{"compound": "TlLuZr2O6", "space_group": "#148", "method": "r²SCAN", "net moment [μB/formula unit]": 0.00}
{"compound": "K3GdF6", "space_group": "#14", "method": "LAK", "net moment [μB/formula unit]": 7.0}
{"compound": "Fe2Co", "space_group": "#129", "method": "r²SCAN", "net moment [μB/formula unit]": 7.19}
{"compound": "TiVN", "space_group": "#31", "method": "r²SCAN", "net moment [μB/formula unit]": 0.00}
{"compound": "BaSnF4", "space_group": "P4/nmm", "method": "r2SCAN+rVV10", "net moment [μB/formula unit]": 0.00}
{"compound": "NaAuTe", "space_group": "#194", "method": "HSEsol", "net moment [μB/formula unit]": 0.00}
{"compound": "Cr5PdGa6", "space_group": "#71", "method": "r²SCAN", "net moment [μB/formula unit]": 4.27}
{"compound": "rutile VO2", "method": "PBE", "net moment [μB/formula unit]": 1.00}